Calculated properties

compound & symmetry & theory & result \\
\hline
ordered AlSI0.5Cl0.5 & #8 & r²SCAN+rVV10 shifted to the HSE06 gap & n(0) 1.98; optical dielectric constant 3.90; n(589 nm) 2.03; long-wavelength refractive-index anisotropy 0.121; optical anisotropy Δn (589 nm) 0.133; Abbe number (ν_d) 26 \\
LiMgAsO4 & Pnma & r²SCAN shifted to the HSE06 gap & n(0) 1.69; optical dielectric constant 2.86; n(589 nm) 1.71; long-wavelength refractive-index anisotropy 0.067; optical anisotropy Δn (589 nm) 0.070; Abbe number (ν_d) 59 \\
Ba3 K1 Np1 S6 & #167 & r²SCAN+rVV10 shifted to the HSE06 gap & n(0) 2.32; optical dielectric constant 5.38; n(589 nm) 2.56; long-wavelength refractive-index anisotropy 0.079; optical anisotropy Δn (589 nm) 0.079; direct optical absorption onset E_onset at 1 μm⁻¹ 1.91 eV \\
Fe1 Ga2 O12 P3 & #5 & r²SCAN+U shifted to the HSE06 gap & n(0) 1.63; optical dielectric constant 2.66; n(589 nm) 1.65; long-wavelength refractive-index anisotropy 0.037; optical anisotropy Δn (589 nm) 0.043; Abbe number (ν_d) 40 \\
Cu2HfTe2S & C2/m & r²SCAN shifted to the HSE06 gap & n(0) 3.25; optical dielectric constant 10.6; n(589 nm) 3.82; long-wavelength refractive-index anisotropy 0.307; optical anisotropy Δn (589 nm) 0.494; direct optical absorption onset E_onset at 1 μm⁻¹ 1.21 eV \\
Bi1 Ga1 O8 V2 & #164 & r²SCAN shifted to the HSE06 gap & n(0) 2.12; optical dielectric constant 4.51; n(589 nm) 2.20; long-wavelength refractive-index anisotropy 0.069; optical anisotropy Δn (589 nm) 0.054; Abbe number (ν_d) 21 \\
Ba1 F9 Mn2 Tl3 & #164 & r²SCAN+U shifted to the HSE06 gap & n(0) 1.70; optical dielectric constant 2.90; n(589 nm) 1.73; long-wavelength refractive-index anisotropy 0.006; optical anisotropy Δn (589 nm) 0.006; Abbe number (ν_d) 36 \\
Np1 O6 Sc1 Zr1 & #102 & r²SCAN shifted to the HSE06 gap & n(0) 2.06; optical dielectric constant 4.24; n(589 nm) 2.10; long-wavelength refractive-index anisotropy 0.154; optical anisotropy Δn (589 nm) 0.162; Abbe number (ν_d) 31 \\